Calculated properties

| Compound | Symmetry | Case | Theory | Remark | Result |
|---|---|---|---|---|---|
| Sc3Zr3MnTe2 | P-62m | - | r2SCAN + spin-orbit coupling | - | spin magnetization 0.18 T |
| orthorhombic Ba2 I2 O1 | Ibam, orthorhombic | temperature: 600 K | r2SCAN+rVV10 | - | cubic anharmonic force as a percentage of the harmonic force at classical thermal displacements 29; four-phonon share of heat-carrying phonon scattering in per cent 19; percentage of lattice thermal conductivity from wave-like tunnelling 27 |
| tetragonal Na2 S4 Si1 Zn1 | I-4, tetragonal | - | PET-OMAD-S (machine-learned potential) | - | wavenumber of the lowest-lying optical phonon at the Brillouin zone centre (negative if imaginary) 79.39 cm⁻¹ |
| tetragonal Cl1 I5 Np1 Rb2 | I4mm, tetragonal | - | r2SCAN+rVV10 | - | mn* parallel to the (001) plane 4.0 mₑ |
| monoclinic ZrTaW2C4 (zirconium tantalum tungsten carbide) | P21/m, monoclinic | (010) slab, 6.2 Å thick | r2SCAN+D3(BJ)+SOC | doubtful: it includes the strain energy of another functional's geometry | surface energy σ 3.36 J m-2 |
| DyPd2Ge2 | I4/mmm | - | DFT (r2SCAN) | - | hyperbolic spectral bandwidth Δ(ħω) 0.00 eV; average interband ε₂ between 800 and 2500 nm 25 |
| trigonal Co1 Cs2 F1 S2 | P-3m1, trigonal | uniaxial strain ε = +2.25% along [0001] | DFT (r2SCAN) | without LO-TO splitting | highest optical phonon frequency at Γ 332 cm⁻¹ |
| rhombohedral Ba2Pt6ZnB (barium platinum zinc boride) | R-3m, rhombohedral | - | DFT (r2SCAN) | - | plasma frequency ωp 3.33 eV; RMS Fermi velocity 4.64 ×10⁵ m/s; figure of merit ρ0λ 23.6 ×10⁻¹⁶ Ω m²; minimum unscreened plasma frequency 2.08 eV; largest intraband plasma frequency 3.81 eV; ρ × λ (best axis) 18.5 ×10⁻¹⁶ Ω m² |